With DFT-r2SCAN, we obtain for the Hf5Sb3 (10-10) surface (P6_3/mcm, no. 193) a vacuum work function of 4.20 eV.
Calculations on the TiTe (10-10) surface (P6_3/mmc, no. 194) (Te-terminated, with 2 Ti beneath) with DFT-r2SCAN yield a vacuum work function of 4.11 eV.
Calculations on the Sc7Pd2Se2 (010) surface (Imm2, no. 44) (terminated by half a plane of ScSe2, with Sc beneath) with DFT-r2SCAN yield a vacuum work function of 3.52 eV.
Calculations on the PdAuF4 (001) surface (C2/c, no. 15) (F-terminated, with PdF2 beneath) with DFT-r2SCAN yield a vacuum work function of 7.23 eV.
Calculations on the (101) surface of MnFe2B2 (Cmmm) with DFT-r2SCAN yield a vacuum work function of 4.71 eV.
Calculations on the Sc6As5Se (010) surface (C2/m, no. 12) (11.5-Å-thick slab) with DFT-r2SCAN yield a vacuum work function of 3.98 eV.
With DFT-r2SCAN, we obtain for the (103) surface of Sc3GeS2 (Immm) (ending in Sc3GeS2 over Sc3GeS2) a vacuum work function of 3.40 eV.
Calculations on the TiTa4N5 (01-12) surface (R-3m, no. 166) with DFT-r2SCAN yield a vacuum work function of 3.92 eV.
With r²SCAN+rVV10, we obtain for the ordered Ba0.5Sr0.5As3 (001) surface (Cm, no. 8) (Ba-terminated, with As beneath) a vacuum work function of 2.06 eV.
With DFT-PBEsol, we obtain for the (100) surface of LaAg5Zn7 (C2) (4.6 Å film) a vacuum work function of 4.22 eV.
Calculations on the Y2HfGa2 (100) surface (P4/mbm, no. 127) (10.9-Å-thick slab) with DFT-PBEsol yield a vacuum work function of 3.17 eV.
Calculations on the Sc2PS (10-14) surface (R-3m, no. 166) with DFT-PBEsol yield a vacuum work function of 3.38 eV.